Calculated properties

Calculations on K3AlAs2O6 (P-3m1) with DFT-r2SCAN yield a net magnetic moment of 0.00 μB per atom.